{"compound": "rhombohedral SrCa₂Ni₉", "space_group": "R3̄m", "method": "DFT (PBEsol)", "conventional cell volume (hexagonal axes, 36 atoms) [Å³]": 512.9, "volume per atom [Å³]": 14.25}
{"compound": "cubic CdZnSc₄O₈", "space_group": "F4̄3m", "method": "DFT (LDA)", "conventional cell volume [Å³]": 671.9, "number of formula units Z": 4}
{"compound": "trigonal Zr₂BBr₂", "space_group": "P3̄m1", "method": "DFT (PBE)", "conventional cell volume (5 atoms) [Å³]": 118.0, "volume per atom [Å³]": 23.61}
{"compound": "triclinic zinc pyrovanadate", "space_group": "P1̄", "method": "DFT (r2SCAN)", "conventional cell volume (22 atoms) [Å³]": 256.7}